{"formula": "LaPdGe", "sg": "I41md", "xc": "DFT-r2SCAN", "mean Bader atomic volume of lanthanum [Å^3]": 22.6, "mean Bader atomic volume of palladium [Å^3]": 23.9, "mean Bader atomic volume of germanium [Å^3]": 23.0}
{"formula": "HfCu4Zn", "sg": "F-43m", "case": "-1.5% [110] uniaxial strain, lateral dimensions fixed", "xc": "DFT-r2SCAN", "electronic density of states near the Fermi level (within about 0.2 eV) [states/eV per atom]": 0.168, "E(ε) − E(0) [meV atom⁻¹]": 2.649, "applied uniaxial stress (σ > 0 for tension) [GPa]": -4.091}